DFT results

compound; space group; functional; result
tetragonal SnPt4; No. 87; DFT-PBEsol; "volume of the conventional unit cell (Z = 2) 159.2 Å³; volume per atom 15.92 Å³"
pyrite-type palladium diselenide; -; r2SCAN+rVV10; volume of the conventional unit cell (12 atoms) 238.9 Å³
Ti3S; R-3c; DFT-PBEsol; volume of the conventional unit cell (hexagonal axes, 24 atoms) 397.7 Å³
hexagonal AlTi4C2Se; No. 187; SevenNet-l3i5 (machine-learned potential); "volume of the conventional unit cell 111.1 Å³; number of atoms in the cell 8"
rhombohedral ordered Ge0.2Sn0.8; No. 166; GFN1-xTB (tight binding); volume of the conventional unit cell (hexagonal axes, 30 atoms) 955.0 Å³
monoclinic AsPSe3; No. 12; PET-OMat-S+D3(BJ) (machine-learned potential); "volume of the conventional unit cell (20 atoms) 445.7 Å³; volume per atom 22.29 Å³"
Cs2RbKCd4Sb2As2; P1; DFT-PBEsol; "volume of the conventional unit cell 764.7 Å³; number of atoms in the cell 24"
PdAuSn8; C222; rSCAN; "volume of the conventional unit cell (Z = 2) 494.7 Å³; volume per atom 24.74 Å³"
SrHf3O6; P4/mmm; MACE-MPA-0 (machine-learned potential); "volume of the conventional unit cell (Z = 1) 139.4 Å³; volume per atom 13.94 Å³"
tetragonal SrSnO3; I4/mcm; SevenNet-0+D3(BJ) (machine-learned potential); "volume of the conventional unit cell 269.8 Å³; number of formula units Z 4; volume per atom 13.49 Å³"
tetragonal Ag3Co3Fe2; No. 99; PET-OMat-S (machine-learned potential); "volume of the conventional unit cell (Z = 1) 111.3 Å³; volume per atom 13.91 Å³"
tetragonal Ni5GeB2; No. 140; DFT-r2SCAN; "volume of the conventional unit cell 310.7 Å³; number of formula units Z 4"
tetragonal AgNi2W; No. 123; DFT (LDA); volume of the conventional unit cell (4 atoms) 51.36 Å³
monoclinic ZnCd5S2Te4; No. 8; PET-OMat-S (machine-learned potential); "volume of the conventional unit cell (24 atoms) 755.6 Å³; volume per atom 31.48 Å³"
orthorhombic PtCoFe2; No. 65; DFT-PBE; "volume of the conventional unit cell (Z = 2) 102.4 Å³; volume per atom 12.80 Å³"
hexagonal ZnTa5; No. 189; DFT-PBEsol; "volume of the conventional unit cell 104.3 Å³; number of formula units Z 1"